Within r2SCAN+U, CoPtSbO6 (P42nm) is found to have an electron DOS effective mass of 17 m₀, a NC (300 K) of 1.8e+21 cm⁻³, an energy distance to the next-lowest conduction band with the same spin orientation of 0.00 eV, an effective mass (holes) of 4.6 m₀, a hole DOS effective mass of 6.5 m₀ and a VB effective density of states at 300 K of 4.2e+20 cm⁻³. TiF (titanium fluoride) (R-3m, No. 166) (at 1.5 GPa) was studied in HSE06+D3(BJ), where its softest optical mode frequency at q = 0 (negative if unstable) equals 174.9 cm-1. Within r2SCAN+rVV10, amorphous Si60C40 (ρ = 2.266 g/cm³) (remark: a learned potential made the glass; this method failed its lab check; its conductivities tend to be low) is found to have a harmonic (Allen-Feldman) thermal conductivity at 600 K of 0.927 W/mK. intermetallic RuRh2Ag (P3m1, No. 156) (constrained to the RuCo2Ag lattice) was studied in DFT-PBEsol (remark: without LO-TO splitting), where its ω_max(Γ) equals 325 cm-1. Within DFT-r2SCAN, SrYAuSi3 (strontium yttrium gold silicide) (Fmmm, No. 69) is found to have a real part of the dielectric constant at a wavelength of 633 nm of 10 and an Im(ε) at 633 nm of 15. Sr2Pd4AuSn3 (P-4m2) was studied in DFT-r2SCAN, where its Pd 4d PDOS per atom integrated over occupied states equals 9.4, its palladium 4d band centre (filled states only, Fermi level at zero) equals -3.11 eV, its Au 5d PDOS per atom integrated over occupied states equals 9.8, its gold 5d band centre (filled states only, Fermi level at zero) equals -4.28 eV, its Sn 5s PDOS per atom integrated over occupied states equals 1.5 and its tin 5s band centre (filled states only, Fermi level at zero) equals -7.56 eV. Within DFT-r2SCAN, K3Sc3TiS8 (potassium scandium titanium sulfide) (R-3m, No. 166) is found to have an E above hull of 4 meV/atom, a cohesive energy (E_coh) of 4.79 eV per atom and a density of 2.59 g/cm^3. Within HSE06+D3, N (P42/mnm, No. 136) (remark: doubtful: two programs disagree under rev-vdW-DF2) is found to have a mean atomic volume of 21 A^3/atom.